Calculated properties

1. Ba2MgAs2 in P21/c: r2SCAN+rVV10 effective mass of holes in a direction inclined at 8° to [101] 1.0 mₑ, hole mass along the b-axis 1.8 mₑ, effective mass of holes in a direction inclined at 18° to [10−1] 3.1 mₑ